[r²SCAN] Ta₃WMo (P1̄, #2): elastic constant (C24) = -5.0 GPa, elastic constant (C25) = 6.3 GPa, elastic constant (C26) = -11.9 GPa, elastic constant (C34) = 8.6 GPa, elastic constant (C35) = 9.7 GPa, elastic constant (C36) = -3.0 GPa